Calculated properties

MgGeSnS3 (P3m1) was studied in r²SCAN, where its unit cell volume (6 atoms) equals 124.5 Å³.

Ag1 Ca1 Cu1 F6 (P-1, no. 2) was studied in r2SCAN+U, where its unit cell volume equals 248.4 Å³, its number of atoms in the cell equals 18 and its volume per atom equals 13.80 Å³.

Within GGA-PBE, Bi3 I3 Sb4 (C2/m, no. 12) is found to have a unit cell volume (Z = 2) of 757.9 Å³.

S4 Sc2 Zr1 (Cmmm, no. 65) was studied in r²SCAN, where its unit cell volume (Z = 2) equals 278.0 Å³.

In7 Pd5 (I4mm, no. 107) was studied in SG4, where its unit cell volume equals 480.6 Å³ and its number of atoms in the cell equals 24.

Within r²SCAN, Ca1 H1 N1 Sr1 (F-43m, no. 216) is found to have a unit cell volume (Z = 16) of 1137 Å³ and a volume per atom of 17.77 Å³.

Within HSEsol, zirconium dichloride (Pnma, no. 62) is found to have a unit cell volume (24 atoms) of 572.6 Å³ and a volume per atom of 23.86 Å³.

CsH7 (P213) was studied in r²SCAN, where its unit cell volume equals 530.9 Å³ and its number of atoms in the cell equals 32.

Cu2 O5 Y2 (Pna2₁, no. 33) was studied in r²SCAN, where its unit cell volume equals 471.6 Å³ and its number of formula units Z equals 4.

Within r2SCAN+SOC, Rb2LiBi (Cmcm) is found to have a unit cell volume of 665.6 Å³ and a number of formula units Z of 4.

Within r²SCAN, GaGeP (P3m1) is found to have a unit cell volume of 126.8 Å³ and a number of atoms in the cell of 6.

Within PET-OMAD-S (machine-learned potential), Bi1 I6 K1 Mg1 (P312, no. 149) is found to have a unit cell volume of 384.0 Å³ and a number of formula units Z of 1.